DFT results

DD-RSH-CAM predicts that a Bi interstitial in BiO4Sc (Cmmm) (remark: further charges may be stable) has a transition level above valence band (+5/+3) of 1.47 eV, a transition level below conduction band (+5/+3) of 1.19 eV, a transition level above valence band (+3/0) of 2.52 eV and a transition level below conduction band (+3/0) of 0.14 eV.

r2SCAN with HSE06 band edges gives substitutional B on the Ge site in GeSi3 (P-4m2) a transition level above valence band (0/-1) of 0.03 eV and a transition level below conduction band (0/-1) of 0.90 eV.